{"formula": "BiMg₂RhO₆", "sg": "R3", "xc": "r²SCAN shifted to the HSE06 gap", "theoretical optical absorption onset relative to E_g [eV]": 0.22, "direct absorption onset at α = 10 μm⁻¹ [eV]": 1.75, "direct contribution to the absorption coefficient at 589 nm [per μm]": 46, "limiting efficiency of a 0.5-micrometre-thick solar cell based on the direct absorption spectrum [%]": 24.6}
{"formula": "Ni₆OF₁₁", "sg": "Cm", "xc": "r²SCAN+U", "elastic stiffness constant C11 [GPa]": 209, "elastic stiffness constant C12 [GPa]": 59.5, "elastic stiffness constant C13 [GPa]": 113, "elastic stiffness constant C22 [GPa]": 232, "elastic stiffness constant C23 [GPa]": 63.6, "elastic stiffness constant C33 [GPa]": 207}
{"formula": "ordered WSi₀.₇₅Ge₀.₂₅", "sg": "C2/m", "xc": "HSE06", "theoretical band gap E_g [eV]": 0.00}
{"formula": "TaAu2Cu", "sg": "P4/mmm", "xc": "PET-OMat-S (machine-learned potential)", "lowest zone-center optical phonon frequency (negative if imaginary) [1/cm]": 75.99}
{"formula": "CsAu2F7", "sg": "C2/c", "case": "S on F's site, site 4e at 0 0.68 0.25", "xc": "HSE06", "charge-state transition level (+1/0) referenced to the VBM [eV]": 2.02, "charge-state transition level (+1/0) under the CBM [eV]": 1.99, "charge-state transition level (0/-1) referenced to the VBM [eV]": 3.20, "charge-state transition level (0/-1) under the CBM [eV]": 0.81}
{"formula": "In₆SbO₁₂", "sg": "R-3", "xc": "r2SCAN", "magnitude of C_Q(Sb) [MHz]": 57.1, "position of the highest-frequency peak in the antimony NQR spectrum [MHz]": 17.1}
{"formula": "Sc₃Ni₄Si₄", "sg": "Immm", "xc": "r2SCAN", "median phonon energy weighted by contribution to the resistivity at 77 K [meV]": 20}
{"formula": "tetragonal InGaAs₂ (001) [zincblende (100)] with a tetragonal BaHfN₂ (001) overlayer", "xc": "r²SCAN+rVV10 with HSE06 band edges", "VBM of the film relative to the substrate [eV]": -0.767, "CBM of the film relative to the substrate [eV]": 0.817}